Calculated properties

[DFT (PBE)] fluorite-type barium fluoride: unit cell volume = 246.7 Å³, number of formula units Z = 4
[DFT (PBE)] Pd3PtSi4 (space group P4mm): cell volume V (Z = 1) = 116.5 Å³, volume per atom = 14.57 Å³
[MACE-MPA-0+D3(BJ) (machine-learned potential)] Cu4In3O8Sc (space group C2/m): conventional cell volume = 439.2 Å³, number of formula units Z = 2
[optB86b-vdW] VW3S7Te (space group P3m1): unit-cell volume = 223.0 Å³, number of atoms in the cell = 12
[DFT (PBEsol)] AsGa3P2 (space group Imm2): conventional cell volume (12 atoms) = 250.8 Å³, volume per atom = 20.90 Å³
[r2SCAN+D3(BJ)] C50H48N6S2 (space group P-1) (remark: doubtful: the cell isn't fully relaxed): unit cell volume = 1023 Å³, number of formula units Z = 1
[SevenNet-l3i5 (machine-learned potential)] ordered Zn0.5Cd0.25Hg0.25S0.75Se0.25 (space group Pm): unit cell volume (8 atoms) = 192.7 Å³
[optB86b-vdW] tetragonal silver indium sulfide: unit-cell volume (Z = 4) = 392.8 Å³
[SevenNet-l3i5 (machine-learned potential)] Ag2B2CTm (space group I4/mmm): unit cell volume (12 atoms) = 165.4 Å³
[r2SCAN+rVV10] Li2InBr3 (space group P-4m2): conventional cell volume (Z = 1) = 159.0 Å³
[HSE06 hybrid DFT] CaF6LiY (space group P3): conventional cell volume = 104.0 Å³, number of formula units Z = 1, volume per atom = 11.55 Å³
[r2SCAN meta-GGA] MgP2Zn2 (space group P-3m1): conventional cell volume = 86.35 Å³, number of formula units Z = 1
[PET-MAD-S 1.6+D3(BJ) (machine-learned potential)] Cs2AgSbCl6 double perovskite (space group Fm-3m): unit cell volume = 1206 Å³, number of atoms in the cell = 40, volume per atom = 30.15 Å³
[DFT (PBEsol)] N5Sc4Y (space group C2/m): unit cell volume = 236.5 Å³, number of atoms in the cell = 20, volume per atom = 11.83 Å³
[PET-OMat-S (machine-learned potential)] Al6AsP2Sb3 (space group Pmm2): unit cell volume = 307.6 Å³, number of formula units Z = 1
[r2SCAN meta-GGA] Al4InP3Sb2 (space group Imm2): volume of the conventional unit cell = 496.4 Å³, number of formula units Z = 2